Q: What does r2SCAN give for orthorhombic Mg2ZrPd (space group Cmcm)?
A: The dNN(Mg–Pd) is 2.72 angstrom and the dNN(Zr–Pd) is 2.72 angstrom.

Q: What does r2SCAN give for triclinic AgAuBr2F3 (space group P-1)?
A: The electric field gradient Vzz at Ag is -11.3 ×10²¹ V/m², the asymmetry parameter of the electric field gradient at Ag is 0.30, the electric field gradient Vzz at Br is 48.8 ×10²¹ V/m², the asymmetry parameter of the electric field gradient at Br is 0.85, the modulus of the bromine nuclear quadrupole coupling e²Qq/h is 364 MHz and the maximum bromine nuclear quadrupole resonance (NQR) frequency is 203 MHz.

Task: estimate the PBEsol result for orthorhombic VMo4Sn (space group Cmmm) (P = 6 GPa).
Answer: DOS within ~0.2 eV of EF 0.979 states/eV per atom

Q: What does r2SCAN+U give for triclinic Mo2(PO4)3 (space group P1)?
A: The distance to the convex hull is 16 meV atom⁻¹ and the theoretical density is 3.32 g/cm³.

Q: What does r2SCAN give for Sr2CuO2Br (space group R-3m)?
A: The isotropic shear modulus μ (Hill approximation) is 19.89 GPa, the Young's modulus E in the Hill approximation is 52.99 GPa, the stiffness matrix element C11 is 87.39 GPa, the stiffness matrix element C12 is 43.62 GPa and the stiffness matrix element C13 is 33.54 GPa.

Q: What does HSE06 give for La6Cu2ZnAg3 (space group I4mm) (on the lattice of Y6Cu2ZnAg3)?
A: The DOS within ~0.4 eV of EF is 0.770 states/eV per atom.

Task: estimate the r2SCAN result for orthorhombic Sr2BeP2 (space group Cmc2_1).
Answer: elastic tensor component C11 122 GPa, elastic tensor component C12 27.5 GPa, elastic tensor component C13 19.6 GPa, elastic tensor component C22 79.3 GPa, elastic tensor component C23 42.6 GPa and elastic tensor component C33 62.4 GPa

Task: estimate the r2SCAN result for triclinic CaC2 (space group P-1).
Answer: theoretical density 2.44 g/cm³, decomposition energy ΔEd (compound minus competing phases) 91 meV atom⁻¹ and atomization energy per atom 5.91 eV atom⁻¹
When CaC2 (I4/mmm) is measured, the density is 2.2 g/cm³ (298 K).

Q: What does r2SCAN+rVV10 give for melt-quenched amorphous Si24.6B10.5O64.9 (remark: a learned potential made the glass)?
A: The electronic dielectric constant is 2.13 and the static dielectric constant is 3.66.

Task: estimate the r2SCAN+rVV10 result for rhombohedral Na3Y3NpSe8 (space group R-3m).
Answer: distance to the convex hull 25 meV atom⁻¹, atomization energy per atom 4.76 eV atom⁻¹, theoretical density 4.97 g/cm³ and DFT+SOC formation energy -1.897 eV atom⁻¹

Task: estimate the r2SCAN result for hexagonal YCoP (space group P6_3/mmc).
Answer: volume 16.9 A^3/atom

Q: What does r2SCAN give for BaBiAlO4 (space group P21/m)?
A: The electric field gradient Vzz at Ba is -11.1 ×10²¹ V/m², the asymmetry parameter of the electric field gradient at Ba is 0.14, the modulus of the barium nuclear quadrupole coupling e²Qq/h is 63.4 MHz, the maximum barium nuclear quadrupole resonance (NQR) frequency is 31.8 MHz, the electric field gradient Vzz at Bi is -59.1 ×10²¹ V/m² and the asymmetry parameter of the electric field gradient at Bi is 0.00.

Task: estimate the r2SCAN result for Se_Te (4-fold site) in tetragonal Pt4AgTe8 (space group I-4m2) (on 1 of 16 sublattice sites).
Answer: cell parameter a 7.994 angstrom, c-axis lattice parameter 11.31 angstrom, average bond length at the dopant site (4 nearest neighbors) 2.617 angstrom and volume change per atom -1.379 %

Task: estimate the r2SCAN result for the 193Ir Mössbauer spectrum of Zr5Ir6Zn (space group Immm).
Answer: mean isomer shift δ with respect to metallic iridium 1.01 mm/s

Task: estimate the r2SCAN result for VFeCoNi (space group Pmmm).
Answer: electric field gradient Vzz at V 0.77 ×10²¹ V/m², asymmetry parameter of the electric field gradient at V 0.43, modulus of the vanadium nuclear quadrupole coupling e²Qq/h 0.970 MHz, maximum vanadium nuclear quadrupole resonance (NQR) frequency 0.204 MHz, electric field gradient Vzz at Fe -0.70 ×10²¹ V/m² and asymmetry parameter of the electric field gradient at Fe 0.92

Task: estimate the r2SCAN result for trigonal Ta6CN2 (space group P-31m).
Answer: ε2 at 3 eV excluding the intraband (Drude) term 18 and ε2 at 5 eV excluding the intraband (Drude) term 10